{"compound": "Mg3Ba2F10", "space_group": "C2/m", "system": "holes", "method": "r2SCAN + SOC", "remark": "The holes are so heavy that they may hop rather than move in bands, which the calculation assumes", "max. power factor/τ (T = 300 K) [×10¹⁰ W/(m K² s)]": 2.4, "max. power factor/τ (T = 600 K) [×10¹⁰ W/(m K² s)]": 2.9}
{"compound": "cesium scandium molybdate", "space_group": "P-3m1", "system": "antisite Mo on the Sc sublattice, at the defect's most favorable μ limit", "method": "r2SCAN with HSE06 band edges", "remark": "further charges may be stable", "formation energy (EF = Eg/2) [eV]": -0.12}
{"compound": "Ga2In2NSb3", "space_group": "Pmm2", "method": "r2SCAN", "V/N [Å³/atom]": 26.2}
{"compound": "BaCu2Ge3O9·H2O", "space_group": "Cmcm", "method": "HSE06", "calculated band gap [eV]": 3.74}